Calculated properties

With PBEsol, we obtain for CoNi2Ga in P4/mmm a total spin moment per formula unit of 1.87 μB.

With r2SCAN, we obtain for Fe15GaGe4 in P4/mmm a total magnetic moment per formula unit of 38.26 μB.

With r2SCAN+U, we obtain for MgVSi2O6 in R3 a magnetic moment of 0.00 μB per formula unit.

Calculations on Cr3MoSe6 in R-3 with r2SCAN yield a magnetic moment of 0.00 μB/formula unit.

With r2SCAN, we obtain for Mg3Ni2Rh2Sn5 in R3m a net magnetic moment of 0.00 μB per formula unit.

Calculations on MnCoGe2 in C2/m with PBEsol (remark: other calculations of this phase find no net moment) yield a net moment per formula unit of 0.70 μB.

Calculations on La2YB3N6 in P-1 with r2SCAN+rVV10 yield a net moment per formula unit of 0.00 μB.

Calculations on Li2SrGe in Pmmn with r2SCAN yield a net magnetic moment of 0.00 μB per formula unit.